Compound	Symmetry	System	Theory	Change of enthalpy from crystal to melt at 1410 K, by ab initio dynamics [kJ/mol]	Change of volume from crystal to melt at 1410 K, by ab initio dynamics [%]	Density of the melt at 1410 K, by ab initio dynamics [g/cm³]	Mean diffusion coefficient of the melt's atoms at 1410 K, by ab initio dynamics [10⁻⁵ cm²/s]	Density of states at the Fermi level of the melt at 1410 K, by ab initio dynamics [per eV and atom]	Volume of the crystal at 1410 K, by ab initio dynamics [Å³ per atom]
DyPdSb	P63mc	temperature: 1410, phases: both	r2SCAN meta-GGA	86.1	7.1	8.45	0.8	0.39	23.89